Simulation summary

Calculations on Ti5Ge2Si3 (P2/m, #10) (at 4.5 GPa) with PBEsol yield a volume of 14.1 Å³ per atom.
With LC-ωPBE+SOC, we obtain for HfTiN2S (I4mm) (+1% biaxial strain in the (001) plane) a volume of 18.2 Å³ per atom.
With r²SCAN+rVV10, we obtain for Sb2Si3O9 (P63/m, #176) (for T = 300 K) a lattice thermal conductivity (a) of 2.8 W/(m K), a lattice thermal conductivity (b) of 2.8 W/(m K) and a lattice thermal conductivity (c) of 2.0 W/(m K).
With HSE06, we obtain for RhIr5Si4 (C2/m, #12) (+3.6% isotropic strain within the (001) plane) a density of states within about 0.2 eV of the Fermi level of 0.187 states/eV per atom, an energy relative to the unstrained cell of 58.19 meV/atom and a mean in-plane stress, positive in tension of 17.41 GPa.
Calculations on a vacant W site in W2Ba3O9 (R-3c, #167) with r²SCAN with HSE06 band edges yield a unpaired electrons (charge +4) of 2, a unpaired electrons (charge +3) of 1, a unpaired electrons (charge +2) of 0.00, a unpaired electrons (charge +1) of 1, a unpaired electrons (charge 0) of 0.00 and a unpaired electrons (charge -1) of 1.
Calculations on Ho4NiB14 (P4/mnc) with r²SCAN yield a states at the Fermi level of 0.12 per eV per atom.
With r²SCAN+U, we obtain for Sr2CoNpO6 (P21/c) a formation energy of -2.96 eV per atom.
Calculations on C20H13ClS (P-1, #2) with r²SCAN with spin–orbit coupling yield a valence spin splitting of 0.00 meV, a valence spin splitting coefficient α of 0.00 eV Å, a conduction spin splitting of 0.00 meV and a conduction spin splitting coefficient α of 0.00 eV Å.